formula & space group & system & theory & remark & result \\
\hline
Ca6Sn2O & P-3m1 & - & r2SCAN & - & G 29.4 GPa; tensile modulus 71.2 GPa; Poisson coefficient 0.21; crystallographic density D$_{x}$ 3.46 g/cm3; bulk modulus 41.3 GPa; universal elastic anisotropy index 0.46 \\
Ag$_{2}$TeS & Cmc2$_{1}$, orthorhombic & - & r²SCAN+SOC & The undoped crystal's own electrons and holes change the coefficient by 10 μV/K or more up to 10²⁰ per cm³ at 300 K, up to 10²⁰ at 600 K and up to 10²¹ at 900 K, and the second set's often at heavier doping and lower temperature too. Those values, of which some even have their sign reversed, hang on the overlap, and on giving electrons and holes the same relaxation time. r2SCAN can close a real gap. HSE06 gives these bands no gap & intrinsic thermopower at 300 K with a scattering rate proportional to the density of states -5 uV/K; intrinsic thermopower at 600 K with a scattering rate proportional to the density of states -9 uV/K; intrinsic thermopower at 900 K with a scattering rate proportional to the density of states -12 uV/K \\
MnFe2B4 & Immm & (011) surface, ending in half a plane of Mn over B & r2SCAN & - & mean in-plane tensile surface stress 2.4 N/m \\
TiPtNiZn & I-4m2 & (100) surface, 5.7 Å film & rMS-RPBEl & - & N(E) within ~0.2 eV of E$_{F}$ 0.857 states/eV per atom \\
Fe3NiGe6 & P-4c2 & - & r2SCAN & - & formation enthalpy 0.10 eV/atom \\
YRuRhGa$_{2}$ & I$\bar{4}$m2, tetragonal & - & r2SCAN & - & unscreened plasma frequency 2.39 eV; root mean square (RMS) electron velocity on the Fermi surface 4.03 ×10⁵ m/s; electrical resistivity times electron MFP 36.8 ×10⁻¹⁶ Ω m²; ħω_p,min 1.94 eV; ħω_p (max) 2.58 eV; ρ × λ (best axis) 30.6 ×10⁻¹⁶ Ω m² \\
Pb$_{2}$YSbO$_{6}$ & R3, rhombohedral & - & r2SCAN & - & computed minimum vertical gap between the valence and conduction bands 3.43 eV \\
RbTmO$_{2}$ & R$\bar{3}$m, rhombohedral & - & r2SCAN & - & Rb-projected mean phonon frequency 103 cm⁻¹; Tm-projected mean phonon frequency 139 cm⁻¹; O-projected mean phonon frequency 371 cm⁻¹ \\
ZrTaGaC & P$\bar{6}$m2, hexagonal & - & r2SCAN & - & C$_{11}$ 310 GPa; C$_{12}$ 97.4 GPa; C$_{13}$ 119 GPa; C$_{33}$ 272 GPa; C$_{44}$ 122 GPa \\
4H hexagonal silver & - & +2.4% strain along [11$\bar{2}$0], no Poisson relaxation & GFN1-xTB (tight binding) & - & E$_{strain}$ 4.389 meV/atom; stress along the uniaxial loading direction (positive for tension) 2.983 GPa \\
SrPdF5 & C2/c & - & r2SCAN & - & c-axis hole effective mass 0.33 m₀; m$_{h}$* along b 5.3 m₀ \\
CaAl2GeO6 & R-3 & - & r2SCAN & - & C$_{11}$ 364 GPa; C$_{12}$ 98.8 GPa; C$_{13}$ 41.0 GPa; C$_{33}$ 197 GPa; C$_{44}$ 38.3 GPa; C$_{14}$ -0.6 GPa \\
P-3m1 SiTe2(01-11) on Fm-3m GeTe(100) & - & - & r²SCAN+rVV10 & - & smallest cross-interface atomic separation 2.66 Å; interface dipole barrier 0.02 eV \\
Sc$_{3}$AsP & Pmmn, orthorhombic & - & r2SCAN & - & net spin moment 0.00 μB per atom \\
ScPOTeSe$_{2}$ & P1, triclinic & - & HSE06 & - & frequency of the lowest Γ-point optical mode (negative values denote imaginary frequencies) 58.05 cm⁻¹ \\
Ba$_{3}$Au$_{2}$Zn$_{2}$ & Immm, orthorhombic & - & r2SCAN & - & electric field gradient (EFG) V$_{zz}$ at zinc nuclei 5.07 ×10²¹ V/m²; Zn quadrupolar asymmetry parameter η$_{Q}$ 0.48; Zn quadrupolar coupling magnitude 15.0 MHz; highest-frequency Zn NQR line 4.31 MHz \\
Nb$_{3}$Mo$_{13}$ & Pm$\bar{3}$m, cubic & - & r2SCAN & - & formation enthalpy -0.07 eV/atom \\
Ba$_{2}$GeNAs(0 1 0) surface & P2$_{1}$/m, monoclinic & 10.4 Å thick film & HSE06 & - & surface energy σ 0.41 J m-2 \\
Y2NiIrZn & Imm2 & - & r2SCAN & - & C$_{44}$ 20.4 GPa; C$_{55}$ 53.6 GPa; C$_{66}$ 28.7 GPa \\
La$_{5}$Bi$_{3}$ & P6$_{3}$/mcm, hexagonal & - & r²SCAN+rVV10 & - & density of states at the Fermi level 0.72 per eV per atom \\
CaCu5-type SrPt$_{5}$ & - & (10$\bar{1}$0) biaxial strain, ε$_{∥}$ = +2.4%, ε$_{⊥}$ = 0 & HSE06 & - & frequency of the lowest Γ-point optical mode (negative values denote imaginary frequencies) 53.42 cm⁻¹ \\
KMoO(PO$_{4}$)Cl & P4/nmm, tetragonal & - & r²SCAN+U & - & antiferromagnetic transition temperature 4.3 K; magnetic ordering temperature in the mean-field approximation 10 K; Curie–Weiss temperature -3.9 K; energy span of the magnon dispersion 7.0 meV; maximum magnon velocity 4.8 km s⁻¹ \\
Ca6MgCd3In2 & I4mm & - & r2SCAN & - & frequency of the lowest Γ-point optical mode (negative values denote imaginary frequencies) 31.52 cm⁻¹ \\
SrMgNi & Immm, orthorhombic & - & r2SCAN & - & electric field gradient (EFG) V$_{zz}$ at strontium nuclei 1.46 ×10²¹ V/m²; Sr quadrupolar asymmetry parameter η$_{Q}$ 0.45; Sr quadrupolar coupling magnitude 10.8 MHz; highest-frequency Sr NQR line 1.77 MHz; electric field gradient (EFG) V$_{zz}$ at magnesium nuclei 0.79 ×10²¹ V/m²; Mg quadrupolar asymmetry parameter η$_{Q}$ 0.94 \\
orthorhombic nickel germanide & - & Ba as a dilute alloying solute & r2SCAN & it replaces Ge; with a chemical potential of -0.23 eV for the replaced atom & solution energy E$_{sol}$ (elemental solute reference) 2.53 eV \\
Cs$_{3}$Nb$_{2}$I$_{9}$ & P6$_{3}$/mmc, hexagonal & - & HSE06 & - & computed E$_{g}$ 1.39 eV \\
BaNi3Au2 & P6/mmm & - & r2SCAN & - & DOS at E$_{F}$ with SOC 0.71 per eV per atom \\
Y4Ru3 & I-43m & - & r2SCAN & - & Y–Ru nearest-neighbor distance 2.79 Å \\
Bi6Cu3S10I & Pnma & - & PBE & - & computed minimum vertical gap between the valence and conduction bands 0.55 eV \\
I4/mmm Ca$_{4}$Bi$_{2}$O (001)/F$\bar{4}$3m gallium nitride (110) interface & - & - & r²SCAN+rVV10 with HSE06 band edges & - & valence band lineup (Ca$_{4}$Bi$_{2}$O measured from GaN) 2.69 eV; conduction band lineup (Ca$_{4}$Bi$_{2}$O measured from GaN) 0.61 eV \\
Co$_{3}$Ni$_{2}$ & R$\bar{3}$m, rhombohedral & - & r2SCAN & metallic, and in good metals electrons carry most of the heat & Pugh ratio (K/G) 2.08; P-wave velocity V$_{P}$ 6.24 km s⁻¹; v$_{t}$ 3.38 km s⁻¹; average elastic wave velocity v$_{m}$ 3.77 km s⁻¹; Debye temperature (Θ$_{D}$) 510 K; lower limit of lattice thermal conductivity 1.5 W/(m·K) \\
C18H30N12NiO8S6 & P-1 & - & r2SCAN & - & r²SCAN bandgap excluding SOC 1.95 eV \\